CaPdSb (P6_3/mmc) | r2SCAN | unit cell volume: 148.5 Å³ | number of atoms in the cell: 6
Hg3Zn5S5Se3 (P3m1) | PBEsol | unit-cell volume: 361.7 Å³ | number of formula units Z: 1